DFT results

crystal	method	remark	result
Pd3In	r2SCAN	-	reaction volume change ΔV/V_0 (elements → compound) -10.1 %; formation energy -197.6 kJ/mol; energy with respect to the most stable combination of other phases -30.8 kJ/mol; modulus of elasticity in tension 141 GPa; bulk modulus B 161 GPa; modulus of rigidity 52 GPa
AgIn2 with gold occupying 2 out of 8 silver sites	r2SCAN	-	reaction volume change ΔV/V_0 (elements → compound) -4.12 %; formation energy -0.0858 eV/atom; energy with respect to the most stable combination of other phases 0.0250 eV/atom
Ni3In with 7/18 of the Ni sublattice occupied by Cu and 2/6 of the In sublattice by Zn	r2SCAN	-	reaction volume change ΔV/V_0 (elements → compound) -9.63 %; formation energy -0.0631 eV/atom; energy with respect to the most stable combination of other phases 0.053 eV/atom
Cu9Al4 with 7/36 of the Cu sublattice occupied by Ni and 8/16 of the Al sublattice by Ga	r2SCAN	-	reaction volume change ΔV/V_0 (elements → compound) -7.91 %; formation energy -0.2300 eV/atom; energy with respect to the most stable combination of other phases 0.0265 eV/atom
compound PdZn	r2SCAN	-	reaction volume change ΔV/V_0 (elements → compound) -5.14 %; formation energy -116.26 kJ/mol; energy with respect to the most stable combination of other phases -45.46 kJ/mol; modulus of elasticity in tension 162.700 GPa; bulk modulus B 160.4 GPa; modulus of rigidity 61.1 GPa
compound Cu5Sn4	r2SCAN	-	reaction volume change ΔV/V_0 (elements → compound) -6.04 %; formation energy -25.38 kJ/mol; energy with respect to the most stable combination of other phases 14.4 kJ/mol; modulus of elasticity in tension 112 GPa; bulk modulus B 95 GPa; modulus of rigidity 43 GPa
PtAl2 with Ag on 2 of 7 Pt sites and Pb on 3 of 14 Al sites	r2SCAN	it fails the test of stability	reaction volume change ΔV/V_0 (elements → compound) 7.13 %; formation energy -0.527 eV/atom; energy with respect to the most stable combination of other phases 0.17 eV/atom
Au5Sn with Bi on 2 of 4 Sn sites	r2SCAN	-	reaction volume change ΔV/V_0 (elements → compound) -4.47 %; formation energy 0.0257 eV/atom; energy with respect to the most stable combination of other phases 0.058 eV/atom
compound Pd2Al3	r2SCAN	-	reaction volume change ΔV/V_0 (elements → compound) 2.44 %; formation energy -390.5 kJ/mol; energy with respect to the most stable combination of other phases -20.5 kJ/mol; modulus of elasticity in tension 189 GPa; bulk modulus B 141 GPa; modulus of rigidity 74 GPa
Pd8Al21 with gold occupying 8 out of 16 palladium sites	r2SCAN	it fails the test of stability	reaction volume change ΔV/V_0 (elements → compound) 0.347 %; formation energy -0.409 eV/atom; energy with respect to the most stable combination of other phases 0.072 eV/atom
AuZn3 with Pb on 5 of 24 Zn sites	r2SCAN	it fails the test of stability	reaction volume change ΔV/V_0 (elements → compound) 4.76 %; formation energy -0.0897 eV/atom; energy with respect to the most stable combination of other phases 0.068 eV/atom
Au10In3 with nickel occupying 1 out of 20 gold sites	r2SCAN	-	reaction volume change ΔV/V_0 (elements → compound) -6.70 %; formation energy -0.120 eV/atom; energy with respect to the most stable combination of other phases 0.011 eV/atom
compound NiBi2	r2SCAN	-	reaction volume change ΔV/V_0 (elements → compound) -14.1 %; formation energy 6.12 kJ/mol; energy with respect to the most stable combination of other phases 6.0 kJ/mol
Ag3Sn with platinum occupying 9 out of 18 silver sites	r2SCAN	it fails the test of stability	reaction volume change ΔV/V_0 (elements → compound) -9.19 %; formation energy -0.222 eV/atom; energy with respect to the most stable combination of other phases 0.13 eV/atom